Computed values

Task: estimate the r²SCAN result for Cr5Te6Se2 (No. 12).
Answer: ΔE_hull 10 meV/atom, atomisation energy per atom 3.31 eV per atom, N(E_F) 0.30 per eV per atom, bare electronic specific heat coefficient γ 9.2 mJ/(mol K²), ρ 6.07 g cm⁻³ and ΔE_f with SOC -0.529 eV per atom